Computed values

| Crystal | Space group | System | Theory | Remark | Result |
|---|---|---|---|---|---|
| Na3Al(HPO4)(PO4)(OH) | C2/m | - | r2SCAN meta-GGA | - | one-dimensional r.m.s. amplitude of vibration of sodium atoms at 0 K 0.072 Å; one-dimensional r.m.s. amplitude of vibration of aluminum atoms at 0 K 0.045 Å; one-dimensional r.m.s. amplitude of vibration of hydrogen atoms at 0 K 0.132 Å; one-dimensional r.m.s. amplitude of vibration of phosphorus atoms at 0 K 0.041 Å; one-dimensional r.m.s. amplitude of vibration of oxygen atoms at 0 K 0.059 Å |
| WCoPt | Imm2 | - | r2SCAN meta-GGA | - | elastic stiffness constant C44 185 GPa; elastic stiffness constant C55 90.7 GPa; elastic stiffness constant C66 182 GPa |
| Si2Se | Cmcm | vacant Se site (Va_Se), growth conditions giving the lowest defect formation energy | r2SCAN+rVV10 with HSE06 band edges | - | ΔH_f (E_F = E_VBM + E_g/2) 2.02 eV |
| SrCa2(TeO3)3 | P21 | - | r2SCAN meta-GGA | - | electron density-of-states effective mass 3.6 m₀; electron effective density of states (Nc) at 300 K 1.7e+20 per cm³; E_CB2 − E_CB1 0.14 eV; hole eff. mass 4.9 m₀; hole DOS effective mass 3.9 m₀; effective density of states in the valence band at 300 K 1.9e+20 per cm³ |
| Mg5Al9 | R-3m | neutral Mg interstitial (Mg_i), 56-site supercell | DFT-LDA | - | N(E) within ~0.4 eV of E_F 0.388 states/eV per atom |
| Mo2C (010) [Pbcn] grown on CsCl (110) [Pm-3m] | - | - | r2SCAN+rVV10 | - | minimum atom–atom distance between film and substrate 2.59 Å; interface dipole potential step ΔV 2.83 eV |
| RbNa2CuO2 | Pnnm | - | r2SCAN0 | - | calculated minimum direct band gap 4.284 eV |
| SrPtZnGa | R3m | - | r2SCAN meta-GGA | - | modulus of elasticity in shear 27.8 GPa; Young's modulus 73.4 GPa; Poisson's ratio ν 0.32; crystallographic density D_x 7.65 g/cc; bulk modulus B 63.7 GPa; universal anisotropic index 1.8 |
| Ge4SeS3 | P-1 | F-on-Se substitution (F_Se) | HSE06 hybrid DFT | further charges may be stable | (-/+) transition level above the valence band 1.16 eV; (-/+) transition level below the conduction band 0.48 eV |
| VO2 | Pnma | - | r2SCAN+U | - | one-dimensional r.m.s. amplitude of vibration of vanadium atoms at 298 K 0.076 Å; one-dimensional r.m.s. amplitude of vibration of oxygen atoms at 298 K 0.104 Å |
| CaYAuTe3 | Cmcm | - | r2SCAN+rVV10 | - | V_zz(Ca) -1.00 ×10²¹ V/m²; asymmetry parameter η of the Ca EFG tensor 0.33; Ca NQCC (absolute value) 0.991 MHz; highest Ca NQR frequency 0.210 MHz; V_zz(Y) 2.51 ×10²¹ V/m²; asymmetry parameter η of the Y EFG tensor 0.91 |
| IrPtZn2 | P4/mmm | - | r2SCAN meta-GGA | - | electronic density of states N(E_F) with SO coupling 0.33 per eV per atom; spin-orbit-corrected cohesive energy E_coh 4.01 eV/atom |
| Pb2NbO2(SeO3)2Cl | P2_1 | Pb-on-Nb antisite defect (Pb_Nb) | r2SCAN with HSE06 band edges | further charges may be stable | (-/0) acceptor level above the valence band 1.05 eV; (-/0) acceptor level below the conduction band 2.54 eV |
| CrMnSb2 | P-3m1 | - | r2SCAN meta-GGA | - | Mn NQCC (absolute value) 18.2 MHz; highest Mn NQR frequency 5.45 MHz; V_zz(Sb) 1.45 ×10²¹ V/m²; asymmetry parameter η of the Sb EFG tensor 0.00; Sb NQCC (absolute value) 19.0 MHz; highest Sb NQR frequency 5.71 MHz |
| BaCo2Sb2O8 | R-3 | - | r2SCAN+U | - | calculated minimum direct band gap 1.51 eV |
| In2Al5Sb4As3 | R3m | 3 GPa | HSE06 hybrid DFT | - | lowest optical phonon frequency at Γ (imaginary shown as negative) 27.76 1/cm |
| In4Ga5Sn2 | P2/m | - | r2SCAN meta-GGA | - | electronic density of states N(E_F) with SO coupling 0.38 per eV per atom |
| MgZnMn2O6 | R3 | - | r2SCAN+U | - | V_zz(Mg) 0.40 ×10²¹ V/m²; asymmetry parameter η of the Mg EFG tensor 0.00; Mg NQCC (absolute value) 1.94 MHz; highest Mg NQR frequency 0.582 MHz; V_zz(Zn) 3.26 ×10²¹ V/m²; asymmetry parameter η of the Zn EFG tensor 0.00 |
| PtGaO4 | I41md | - | HSE06 hybrid DFT | - | high-frequency dielectric constant 15.9; refractive index 3.99; optical birefringence 1.101; normal-incidence reflectance below the band gap 0.359; electronic part of the polarisability (α_el) 12.4 Å³ per formula unit |
| SnGe2F6 | C2/c | - | r2SCAN+rVV10 | - | electron effective mass 1.10 m₀ |
| Tm3O4F | R-3m | temperature: 300 | HSE06 hybrid DFT | - | largest eigenvalue of the κ_l tensor at 300 K (HSE06 + BTE) 3.10 W/m·K; average isotopically pure lattice thermal conductivity at 300 K (BTE, HSE06) 2.74 W/m·K; four-phonon scattering rate normalized to the total rate for heat-carrying phonons at 300 K (BTE at the HSE06 level) 17.3 %; MFP below which phonons contribute 50% of κ_lat at 300 K (HSE06, BTE) 7.2 nm; lattice thermal conductivity along the a axis at 300 K from the Boltzmann transport equation with HSE06 3.10 W/m·K; lattice thermal conductivity κ_b at 300 K from HSE06 BTE calculations 3.10 W/m·K |
| c-Si | - | Al–Sn complex (Al_Si–Sn_Si) | HSE06 hybrid DFT | Al_Si–Sn_Si(0) may not be converged | (-/0) acceptor level above the valence band 0.24 eV; (-/0) acceptor level below the conduction band 0.90 eV |
| LaPtZn2Al | Imm2 | - | r2SCAN meta-GGA | - | modulus of elasticity in shear 27.0 GPa; Young's modulus 73.8 GPa; Poisson's ratio ν 0.37; crystallographic density D_x 8.32 g/cc; bulk modulus B 93.0 GPa; universal anisotropic index 1.2 |
| Ba10TiRu4O20 | Fmm2 | - | r2SCAN meta-GGA | - | formation energy from the elements -2.49 eV/atom |